Simulation summary

We ran r²SCAN on the (041) Pt2Sr3Zn3 surface in Cmcm, #63 and found that its vacuum work function is 2.55 eV.
When a zirconium-site vacancy in La2O7Zr2 in Fd-3m, #227 (optimal growth conditions for forming the defect) is calculated with r2SCAN with HSE06 band edges, the formation energy at the VBM for charge state +2 is 3.33 eV, the formation energy at the VBM for charge state +1 is 4.51 eV, the formation energy at the VBM for charge state 0 is 6.39 eV, the formation energy at the VBM for charge state -1 is 8.10 eV and the formation energy at the VBM for charge state -4 is 14.04 eV.
We ran r2SCAN shifted to the HSE06 gap+SOC on GePbTe2 in R-3m, #166 and found that its calculated E_onset − Eg is 0.05 eV, its direct absorption edge (α = 10 μm⁻¹) is 0.85 eV, its direct contribution to the absorption coefficient at 589 nm is 130 per μm and its ideal PCE at 0.5 μm absorber thickness (direct transitions only) is 4.2 %.
When Mg3Ni2Ga3 in Cmcm is calculated with r²SCAN, the reflectance trough wavelength is 460 nm and the dip reflectivity R_dip is 53 %.
We ran HSE06 on FeGaO4Zn in Imma, #74 and found that its calculated band gap is 3.05 eV.
When LuO4W in P2/c, #13 is calculated with r2SCAN+U, the electric field gradient (EFG) Vzz at lutetium nuclei is -10.3 ×10²¹ V/m², the quadrupole asymmetry parameter for lutetium is 0.46, the modulus of the lutetium nuclear quadrupole coupling e²Qq/h is 869 MHz, the highest nuclear quadrupole resonance frequency of lutetium is 182 MHz, the electric field gradient (EFG) Vzz at tungsten nuclei is -12.6 ×10²¹ V/m² and the quadrupole asymmetry parameter for tungsten is 0.38.
We ran r2SCAN with the gap of HSE06, with independent particles on AlCuMg2Se4 in I-42m, #121 and found that its film k at 248 nm is 0.70 and its refractive index n of the film at 248 nm is 2.58.
We ran r²SCAN on Al4Ga2LaNi in P4/mmm, #123 and found that its CIELAB lightness L* is 77, its CIELAB a* is 1, its CIE b* is -2 and its colour coordinate C* (CIELAB) is 2.